First-principles data

[PBEsol] MgY2Ag (P4/mmm): θ_D^el = 264.6 K
[LDA+U] Mg2Al2Se3Te2 (P-3m1): electron effective mass m* = 0.29 m0
[r²SCAN+rVV10] TaNb2WTe8 (Imm2): magnitude of the Ta spin magnetic moment with spin-orbit coupling = 0.14 μ_B, magnitude of the W spin magnetic moment with spin-orbit coupling = 0.18 μ_B
[HSE06] PbPtTeO6 (P-31c): calculated lowest direct bandgap = 3.28 eV, calculated energy gap including spin-orbit interaction = 3.06 eV, calculated direct band gap with SOC = 3.14 eV